First-principles data

Within r2SCAN meta-GGA, rhombohedral antimony telluride is found to have a unit cell volume (hexagonal axes) of 513.0 Å³ and a number of formula units Z of 3.
Within PBE+D2, wurtzite copper(I) iodide is found to have a unit cell volume (4 atoms) of 105.1 Å³.